First-principles data

When TiAg2In (space group Fm-3m) is calculated with WC, the density of states within about 0.2 eV of the Fermi energy is 0.592 states/eV per atom and the mean Fermi velocity ⟨v$_F$⟩ is 3.783 10⁵ m/s.

We ran r²SCAN+rVV10 with HSE06 band edges on a Zr$_3$O (0001) [R-3c] contact to MgBr$_2$ (0001) [P-3m1], lattice match 2 (remark: this method failed a lab check: a barrier's change between two metals on one substrate) and found that its electron barrier height is 0.673 eV and its hole barrier height is 4.79 eV.

When K$_3$Sm$_2$SbTe$_6$ (space group C2/m) is calculated with HSE06 hybrid DFT (remark: 4f levels left out), the theoretical lowest direct bandgap is 2.50 eV, the theoretical band-gap energy (incl. SOC) is 2.23 eV and the theoretical direct band gap with SOC is 2.32 eV.

We ran r2SCAN meta-GGA on Mg3Si9B36C (space group R3m) and found that its static dielectric constant ε$_0$ is 20.3.

We ran HSE06 hybrid DFT on CaZnMnF$_6$ (space group P-31c) and found that its largest magnitude of the magnetisation integrated over one Mn-centred atomic sphere is 4.32 μB.

We ran HSE06 hybrid DFT on Cd on In's site next to Si on In's site in zinc-blende InP (space group F-43m) and found that its binding energy of the complex (p-type limit, E$_F$ = E$_v$, positive if bound) is 0.33 eV, its binding energy of the complex (E$_F$ = E$_v$ + E$_g$/2, positive if bound) is 0.33 eV, its binding energy of the complex (n-type limit, E$_F$ = E$_c$, positive if bound) is 0.33 eV and its binding energy of the complex (neutral pair from neutral constituents, positive if bound) is 1.68 eV.

When Tl$_5$LaS$_4$ (space group C2/m) is calculated with HSE06 hybrid DFT, the theoretical energy gap is 0.95 eV.

We ran r²SCAN with HSE06 band edges on Ga vacancy in Ga3AlN4 (space group Cm) (site 2a at 0.25 0 0.58) and found that its charge-state transition level (0/1-) referenced to the VBM is 1.60 eV, its charge-state transition level (0/1-) under the CBM is 2.12 eV, its charge-state transition level (2-/3-) referenced to the VBM is 2.78 eV and its charge-state transition level (2-/3-) under the CBM is 0.95 eV.

We ran r²SCAN with HSE06's shift on amorphous Si14Ge5Se81 (remark: a learned potential made the glass) and found that its refractive index (1550 nm) is 2.350.

When HfNbAl$_2$ (space group P4/mmm) is calculated with r2SCAN meta-GGA, the wavelength at the reflectance minimum is 510 nm and the dip reflectivity R$_{dip}$ is 45 %.

When CaAg$_4$Al$_2$ (space group I4/mmm) is calculated with r2SCAN meta-GGA, the density ρ is 6.73 g/cc, the energy relative to competing phases is 14 meV atom⁻¹, the cohesive energy per atom is 3.19 eV atom⁻¹ and the density of states at the Fermi level is 0.29 per eV per atom.

We ran r2SCAN meta-GGA on Ca$_5$Mg$_4$Rh$_4$ (space group I4/m) and found that its hyperbolic spectral bandwidth Δ(ħω) is 0.00 eV and its interband ε$_2$ averaged over 800–2500 nm is 39.

We ran r2SCAN meta-GGA on the YZr$_2$N$_3$(001) surface (space group I4/mmm) (YN termination above ZrN) and found that its vacuum work function is 1.59 eV.

We ran r2SCAN meta-GGA on Mg$_2$Sc$_2$Ni (space group I4/mmm) (-1% biaxial strain parallel to (001)) and found that its out-of-plane strain normal to (001) is 1.899 %.

When InCrSnF$_6$ (space group P3m1) is calculated with r²SCAN+U+rVV10, the VB effective density of states at room temperature is 5.1e+20 cm⁻³, the VB1–VB2 splitting in the spin channel of the VBM is 0.81 eV and the energy offset to the valence-band maximum of the other spin channel is 0.03 eV.

We ran r2SCAN meta-GGA on Ca$_4$AgZn$_3$ (space group R-3m) and found that its wavelength at the reflectance minimum is 600 nm and its dip reflectivity R$_{dip}$ is 45 %.

We ran r2SCAN meta-GGA on Sc$_4$GeCBi (space group Cmcm) and found that its real part ε$_1$ of the complex permittivity for 633 nm light is 9.7 and its imaginary permittivity ε″ at 633 nm is 15.

We ran r²SCAN+rVV10 on SrSbS2F (space group P-1) and found that its convex hull distance ΔE$_{hull}$ is 0.0 meV atom⁻¹, its cohesive energy per atom is 4.36 eV atom⁻¹, its density ρ is 4.32 g/cc and its formation energy with SOC is -1.996 eV atom⁻¹.

When CaZnGe$_2$ (space group P2$_1$/m) is calculated with r2SCAN meta-GGA, the interband ε$_2$ averaged over 800–2500 nm is 18.

When Ba$_6$Bi$_2$NF (space group Fm-3m) is calculated with r²SCAN+rVV10, the formation enthalpy is -1.43 eV atom⁻¹.

When Mn$_3$Fe(PO$_4$)$_4$ (space group Pm) is calculated with r²SCAN+U and HSE06, the highest LO frequency of the IR-active modes is 1221 1/cm.

We ran HSE06 + SOC on electrons in RhAsO4 (space group I41md) and found that its Seebeck coefficient (1e+18 cm⁻³ doping, 300 K) is -427 μV/K, its Seebeck coefficient (1e+19 cm⁻³ doping, 300 K) is -235 μV/K and its Seebeck coefficient (1e+20 cm⁻³ doping, 300 K) is -81 μV/K.

When a neutral N interstitial in YIrAsO (space group P4/nmm) (32-atom cell) is calculated with r2SCAN meta-GGA, the density of states within about 0.4 eV of the Fermi energy is 0.197 states/eV per atom.

When Sr$_2$Au (space group C2/m) is calculated with r²SCAN+rVV10, the theoretical band-gap energy (incl. SOC) is 0.00 eV.